Simulation summary

Zn$_2$GaO$_2$N in #36, carbon substitutional on nitrogen (C$_{\mathrm{N}}$) by r²SCAN with HSE06 band edges -> number of singly occupied orbitals in the +1 charge state 2, number of singly occupied orbitals in the 0 charge state 1, number of singly occupied orbitals in the -1 charge state 0.00
tetragonal ZnF$_2$, sulfur substitutional on fluorine (S$_{\mathrm{F}}$) by r²SCAN with HSE06 band edges (remark: further charges may be stable) -> number of singly occupied orbitals in the +3 charge state 0.00, number of singly occupied orbitals in the +1 charge state 2, number of singly occupied orbitals in the 0 charge state 1, number of singly occupied orbitals in the -1 charge state 0.00